Calculated properties

1. BrSSc in Pmmn: r²SCAN+rVV10 V<sub>zz</sub>(Sc) 0.45 ×10²¹ V/m², EFG asymmetry parameter η at the Sc site 0.69, absolute value of the nuclear quadrupole coupling constant of scandium 2.40 MHz, frequency of the uppermost Sc NQR line 0.488 MHz, V<sub>zz</sub>(S) 1.24 ×10²¹ V/m², EFG asymmetry parameter η at the S site 0.59
2. MoTa<sub>4</sub>Ti in C2/m: r2SCAN V<sub>zz</sub>(Ti) 0.47 ×10²¹ V/m², EFG asymmetry parameter η at the Ti site 0.51, absolute value of the nuclear quadrupole coupling constant of titanium 2.84 MHz, frequency of the uppermost Ti NQR line 0.591 MHz, V<sub>zz</sub>(Mo) 3.94 ×10²¹ V/m², EFG asymmetry parameter η at the Mo site 0.12
3. Ag<sub>2</sub>Na<sub>2</sub>S<sub>4</sub>U in C2/m: r2SCAN V<sub>zz</sub>(Na) 0.95 ×10²¹ V/m², EFG asymmetry parameter η at the Na site 0.15, absolute value of the nuclear quadrupole coupling constant of sodium 2.39 MHz, frequency of the uppermost Na NQR line 1.20 MHz, V<sub>zz</sub>(Ag) -3.61 ×10²¹ V/m², EFG asymmetry parameter η at the Ag site 0.47
4. ScIrIn2 in Cmcm: r2SCAN V<sub>zz</sub>(Sc) 5.82 ×10²¹ V/m², EFG asymmetry parameter η at the Sc site 0.60, absolute value of the nuclear quadrupole coupling constant of scandium 31.0 MHz, frequency of the uppermost Sc NQR line 6.38 MHz, V<sub>zz</sub>(In) -10.4 ×10²¹ V/m², EFG asymmetry parameter η at the In site 0.08
5. Ba<sub>5</sub>Br<sub>5</sub>Rh in C2/m: r²SCAN+rVV10 V<sub>zz</sub>(Rh) 18.2 ×10²¹ V/m², EFG asymmetry parameter η at the Rh site 0.20
6. Np<sub>2</sub>Sb in P6<sub>3</sub>/mmc: r2SCAN V<sub>zz</sub>(Sb) -19.7 ×10²¹ V/m², EFG asymmetry parameter η at the Sb site 0.00, absolute value of the nuclear quadrupole coupling constant of antimony 259 MHz, frequency of the uppermost Sb NQR line 77.8 MHz
7. In<sub>4</sub>MgNi<sub>2</sub>Sr in Amm2: r2SCAN V<sub>zz</sub>(Sr) 4.01 ×10²¹ V/m², EFG asymmetry parameter η at the Sr site 0.06, absolute value of the nuclear quadrupole coupling constant of strontium 29.6 MHz, frequency of the uppermost Sr NQR line 4.93 MHz, V<sub>zz</sub>(Mg) -1.27 ×10²¹ V/m², EFG asymmetry parameter η at the Mg site 0.68
8. CuIr<sub>3</sub>Sn<sub>4</sub>Sr<sub>2</sub> in P-4m2: r2SCAN V<sub>zz</sub>(Sr) 2.76 ×10²¹ V/m², EFG asymmetry parameter η at the Sr site 0.63, absolute value of the nuclear quadrupole coupling constant of strontium 20.4 MHz, frequency of the uppermost Sr NQR line 3.29 MHz, V<sub>zz</sub>(Cu) 2.94 ×10²¹ V/m², EFG asymmetry parameter η at the Cu site 0.00